When CaEu(OH)2Cl2 in P3m1 is calculated with DFT-r2SCAN, the volume per atom is 16.9 Å³/atom.
We ran PBE0 on tetragonal perovskite BaPbO3 and found that its calculated band gap E_g is 1.02 eV.
We ran DFT-r2SCAN on Cr4Mn in I4/m, no. 87 and found that its volumetric mass density is 6.50 g/cm^3.
When the P-3m1 La2O3(0001)/Cmcm Ta3N5(001) interface is calculated with r2SCAN+rVV10 with HSE06 band edges, the band offset VBM(La2O3) − VBM(Ta3N5) is -1.12 eV and the band offset CBM(La2O3) − CBM(Ta3N5) is 1.92 eV.